[PBEsol] Mo3Pt3Co2 (space group Pmm2, orthorhombic), on the lattice of Mo3Ru3Co2: DOS within ~0.2 eV of EF = 0.964 states/eV per atom, spin polarization near the Fermi level = -10.05 %, highest spin magnetic moment among all atomic sites = 1.247 μ_B
[r²SCAN] Sc2Mg2CuAu2Zn (space group P-4m2, tetragonal): Fermi-level DOS projected onto Sc 3d orbitals (per eV per Sc atom) = 1.16, Fermi-level DOS projected onto Cu 3d orbitals (per eV per Cu atom) = 0.11, Fermi-level DOS projected onto Au 5d orbitals (per eV per Au atom) = 0.077, Fermi-level DOS projected onto Zn 3d orbitals (per eV per Zn atom) = 0.011
[r2SCAN+rVV10] MgHgSnSe4 (space group I-4): net spin moment = 0.0 μB per atom
[r2SCAN+U] K2MnNb6Cl18 (space group R-3): V/N = 23 Å^3/atom
[SevenNet-l3i5+D3(BJ) (machine-learned potential)] In4GaP2Sb3 (space group R3m), +2% biaxial strain in the (0001) plane, other dimensions held: elastic strain energy = 7.318 meV per atom, mean biaxial stress (tension positive) = 1.879 GPa
[LDA] CsTl4I5 (010) surface (space group Immm, orthorhombic), 10.6 Å film: calculated lowest direct bandgap = 2.614 eV
[r²SCAN] Sr2Pd3P3 (space group Immm, orthorhombic): 11 component of the elastic stiffness tensor in Voigt notation = 168 GPa, 12 component of the elastic stiffness tensor in Voigt notation = 63.4 GPa, 13 component of the elastic stiffness tensor in Voigt notation = 81.8 GPa, 22 component of the elastic stiffness tensor in Voigt notation = 140 GPa, 23 component of the elastic stiffness tensor in Voigt notation = 63.1 GPa, 33 component of the elastic stiffness tensor in Voigt notation = 183 GPa
[r2SCAN+rVV10] DyErCl6 (space group C2, monoclinic): shortest Er–Cl bond length = 2.61 Å, shortest Dy–Cl bond length = 2.64 Å